r²SCAN+rVV10 run on Ba3Cu2Zn2As4 in P-3m1, trigonal finished: Pugh's ratio B/G = 1.62, longitudinal sound velocity = 4.26 km/s, speed of sound (transverse waves) = 2.48 km/s, average acoustic velocity = 2.75 km/s, Debye temp. = 283 K, κ_ph,min = 0.61 W/(m K)
PBEsol, at the ground state's structure run on GdAlO3 in Ia-3 finished: estimated depth of the Ce³⁺ 5d level below the conduction band edge = 0.53 eV